DFT-r2SCAN gives trigonal NbTiYO₆ [P3̄1c] a quadrupole coupling size (O) of 0.863 MHz and a highest NQR line (O) of 0.242 MHz.

r²SCAN+rVV10 gives monoclinic C₃HI₂NS [P2₁/c] a quadrupole coupling size (N) of 3.69 MHz, a highest NQR line (N) of 2.81 MHz, a field gradient Vzz (S) of 16.8 ×10²¹ V/m², a field gradient's asymmetry (S) of 0.56, a quadrupole coupling size (S) of 28.3 MHz and a highest NQR line (S) of 14.8 MHz.

DFT-r2SCAN predicts that tetragonal Mg₂Ca₂Sr [P4/mbm] has a quadrupole coupling size (Ca) of 1.09 MHz, a highest NQR line (Ca) of 0.219 MHz, a field gradient Vzz (Mg) of -0.20 ×10²¹ V/m², a field gradient's asymmetry (Mg) of 0.50, a quadrupole coupling size (Mg) of 0.962 MHz and a highest NQR line (Mg) of 0.276 MHz.

DFT-r2SCAN predicts that TiMoC2 [R-3m] has a quadrupole coupling size (Mo) of 2.97 MHz, a highest NQR line (Mo) of 0.891 MHz, a field gradient Vzz (C) of -0.25 ×10²¹ V/m² and a field gradient's asymmetry (C) of 0.00.

DFT-r2SCAN gives tetragonal Zn₃Ag₄MgSr₂ [P4̄m2] a quadrupole coupling size (Mg) of 0.929 MHz and a highest NQR line (Mg) of 0.279 MHz.

DFT-r2SCAN predicts that rhombohedral potassium iodate [R3c] has a quadrupole coupling size (I) of 888 MHz, a highest NQR line (I) of 266 MHz, a field gradient Vzz (O) of 14.1 ×10²¹ V/m², a field gradient's asymmetry (O) of 0.07, a quadrupole coupling size (O) of 8.71 MHz and a highest NQR line (O) of 2.61 MHz.

DFT-r2SCAN predicts that LaZn2Al6 [P4/mmm] has a quadrupole coupling size (Zn) of 3.51 MHz and a highest NQR line (Zn) of 1.05 MHz.

DFT-r2SCAN gives orthorhombic CrZrGe [Pnma] a quadrupole coupling size (Cr) of 1.54 MHz, a highest NQR line (Cr) of 0.845 MHz, a field gradient Vzz (Ge) of 2.16 ×10²¹ V/m², a field gradient's asymmetry (Ge) of 0.58, a quadrupole coupling size (Ge) of 10.2 MHz and a highest NQR line (Ge) of 1.66 MHz.

r²SCAN+U gives Sr2MnV2O8(OH) [P21] a quadrupole coupling size (H) of 0.168 MHz and a highest NQR line (H) of 0.128 MHz.

DFT-r2SCAN gives β-zinc pyrovanadate [C2/m] a quadrupole coupling size (V) of 8.92 MHz and a highest NQR line (V) of 1.91 MHz.

r²SCAN+U predicts that cubic PuCrBa₂O₆ [Fm3̄m] has a quadrupole coupling size (Cr) of 0.078 MHz, a highest NQR line (Cr) of 0.039 MHz, a field gradient Vzz (O) of 4.70 ×10²¹ V/m², a field gradient's asymmetry (O) of 0.08, a quadrupole coupling size (O) of 2.91 MHz and a highest NQR line (O) of 0.871 MHz.

r²SCAN+U gives Ba4CaCu2V4F28 [C2] a quadrupole coupling size (Cu) of 86.3 MHz and a highest NQR line (Cu) of 43.8 MHz.